DFT results

formula; space group; theory; result
Cs₂CdSe₂O₆; No. 166; LDA; "unit cell volume (hexagonal axes) 577.7 Å³; number of atoms in the cell 33"
Sn₂ZrSe₅Te; No. 156; r2SCAN+rVV10; "unit cell volume (Z = 1) 244.7 Å³; volume per atom 27.19 Å³"